First-principles data

F8 Si1 Sr2 (C2/m, No. 12) / r2SCAN+D4 / unit cell volume (Z = 2): 308.3 Å³
Lu2Pd2Pb (P4/mbm) / DFT (r2SCAN) / unit cell volume (Z = 2): 213.8 Å³ / volume per atom: 21.38 Å³
rock-salt lanthanum nitride / DFT (r2SCAN) / unit cell volume: 149.4 Å³ / number of atoms in the cell: 8
Al1 Na1 Te2 (I4/mcm, No. 140) / DFT (PBE) / unit cell volume: 483.9 Å³ / number of formula units Z: 4 / volume per atom: 30.24 Å³
Ga1 Hf1 Ir1 Pd1 (I-4m2, No. 119) / DFT (r2SCAN) / unit cell volume (8 atoms): 126.0 Å³
Mg2 Nb1 Pb1 (C2/m, No. 12) / hybrid DFT (HSE06) / unit cell volume: 161.6 Å³ / number of formula units Z: 2 / volume per atom: 20.19 Å³
Mo1 Si2 V5 (P-4m2, No. 115) / DFT (r2SCAN) / unit cell volume: 104.6 Å³ / number of formula units Z: 1
P8 Si1 Sn3 Zn4 (C2, No. 5) / DFT (r2SCAN) / unit cell volume (32 atoms): 691.7 Å³ / volume per atom: 21.61 Å³